crystal & symmetry & functional & remark & total magnetic moment [μB per formula unit] \\
\hline
Ba2PaSe2S2 & I4/mmm, No. 139 & r²SCAN+rVV10 & - & 0.00 \\
Co3NCl2I & Pm, No. 6 & hybrid DFT (HSE06) & another spin order may be lower & 5.00 \\
Mn2Si2P & P-4c2 & DFT-PBE & - & 1.0 \\
Dion–Jacobson layered perovskite CsSr2Nb3O10 & - & DFT (r2SCAN) & - & 0.00 \\
CuNbBr4Cl2 & P1, No. 1 & r²SCAN+D4 & - & 0.00 \\
Cs2UO4 & I4/mmm, No. 139 & r²SCAN+rVV10 & - & 0.00 \\
double perovskite Ba2LuBiO6 & - & r²SCAN+rVV10 & - & 0.00 \\
Li8GaGe & R-3m, No. 166 & DFT (r2SCAN) & - & 0.00 \\
CaAg2(CO3)2 & R-3, No. 148 & DFT (r2SCAN) & - & 0.00 \\
HfV3S3Se5 & P3m1, No. 156 & r²SCAN+SOC & another spin order may be lower & 3.17 \\
SrCo2As2 & I4/mmm & vdW-DF-cx & other calculations of this phase find no net moment & 0.95 \\
LiTl2CuTe2 & Pmn21, No. 31 & r²SCAN+rVV10 & - & 0.00 \\
RuAl6 & Cmcm, No. 63 & DFT (r2SCAN) & - & 0.00 \\
ZnGaAlSe4 & I-4, No. 82 & DFT (r2SCAN) & - & 0.00 \\
Ba2Sc8Pd6CuSb8S2 & P-4m2, No. 115 & DFT (r2SCAN) & - & 0.00 \\
cubic CaVO3 & Pm-3m & LDA+U & another spin order may be lower & 1.0 \\
CeIrIn & P-62m, No. 189 & DFT (r2SCAN) & - & 0.00 \\
Ru13Ir3 & P4/mmm & hybrid DFT (HSE06) & another spin order may be lower & 15.02 \\
Ti7NbN8 & Fm-3m & r²SCAN+rVV10 & - & 0.00 \\
CsFe2O3(OH) & P21, No. 4 & DFT-PBE & - & 6.0 \\
Li3Ta3OS2F12 & Cmcm, No. 63 & r²SCANh & - & 0.00 \\
WAsOF7 & P21/m, No. 11 & r²SCAN+D4 & - & 0.00 \\
orthorhombic IrSi & - & DFT (r2SCAN) & - & 0.00 \\
brunogeierite (Fe2GeO4) & - & optB88-vdW & other calculations of this phase find no net moment & 8.00 \\
LiZr3C2O2 & R-3m, No. 166 & DFT (r2SCAN) & - & 0.00 \\
HfTa2VS8 & P2/m, No. 10 & HSE03 & another spin order may be lower & 1.67 \\
NbP & Fm-3m, No. 225 & DFT (r2SCAN) & - & 0.00 \\
Au3Sn2Ge3As6 & I-43m, No. 217 & DFT (r2SCAN) & - & 0.00 \\
Cr2MoAu12 & I4/m, No. 87 & DFT (r2SCAN) & another spin order may be lower & 10.26 \\
Sr5GeP2 & P21/c, No. 14 & hybrid DFT (HSE06) & - & 0.00 \\
MnP & Pnma & DFT (r2SCAN) & other calculations of this phase find no net moment & 1.63 \\
Fe6PtPd & Cm, No. 8 & optPBE-vdW & another spin order may be lower & 16.24 \\